First-principles data

When BaRuO$_{4}$ (barium ruthenium oxide) [#62] is calculated with r²SCAN, the total magnetic moment per formula unit is 0.00 μB.